DFT results

TiZrC in R-3m | PBEsol+DMFT (remark: doubtful: differences from other cells or methods may come from unequal k-meshes, smearings or other settings) | coefficient of the T-linear term in the electronic heat capacity: 3.876 mJ/(mol K²)
Mn4Al3, (001)-oriented film, approximately 10 Å thick, {100} in cubic notation | PBEsol+DMFT | coefficient of the T-linear term in the electronic heat capacity: 30.639 mJ/(mol K²)
Fe7Co3 in P3m1, no. 156 | PBEsol+DMFT | coefficient of the T-linear term in the electronic heat capacity: 147.2 mJ/(mol K²)
TiNiAl2 in P4/mmm | PBEsol+DMFT | coefficient of the T-linear term in the electronic heat capacity: 5.764 mJ/(mol K²)
Ir5Ni in P4/mmm, no. 123 | PBEsol+DMFT | coefficient of the T-linear term in the electronic heat capacity: 15.144 mJ/(mol K²)
TiIn in Pmma, no. 51 | PBEsol+DMFT | coefficient of the T-linear term in the electronic heat capacity: 8.064 mJ/(mol K²)
NiS2, (100)-oriented film, approx. thickness 9 Å, Te instead of the outermost S | PBEsol+DMFT | coefficient of the T-linear term in the electronic heat capacity: 6.252 mJ/(mol K²)
TiS in P-6m2 | PBEsol+DMFT | coefficient of the T-linear term in the electronic heat capacity: 0.880 mJ/(mol K²)
AlB2-type NbB2 in P6/mmm, +1.6% biaxial strain in the (10-10) plane, other dimensions held | PBEsol+DMFT | coefficient of the T-linear term in the electronic heat capacity: 2.832 mJ/(mol K²); vs observed: unstrained NbB2 (P6/mmm): Sommerfeld coefficient = 2.331 mJ/(mol K²)
RhAu3Cu4 in I4/mmm, no. 139 | PBEsol+DMFT | coefficient of the T-linear term in the electronic heat capacity: 5.816 mJ/(mol K²)
CrP in Cmcm | PBEsol+DMFT | coefficient of the T-linear term in the electronic heat capacity: 6.236 mJ/(mol K²)
IrRhIn2 in Fm-3m, (110) surface, 6.8 Å film | PBEsol+DMFT | coefficient of the T-linear term in the electronic heat capacity: 5.524 mJ/(mol K²)
VAu in P4/nmm, no. 129, keeping the TiAu lattice | PBEsol+DMFT | coefficient of the T-linear term in the electronic heat capacity: 20.76 mJ/(mol K²)
VNi2Si3 in I-42d, no. 122 | PBEsol+DMFT | coefficient of the T-linear term in the electronic heat capacity: 24.840 mJ/(mol K²)
Mo4Si3Ge in C2/m, no. 12 | PBEsol+DMFT | coefficient of the T-linear term in the electronic heat capacity: 15.312 mJ/(mol K²)
Y2Co4Si3P in P4mm, no. 99, +2% strain applied along the [110] axis | PBEsol+DMFT | coefficient of the T-linear term in the electronic heat capacity: 29.32 mJ/(mol K²)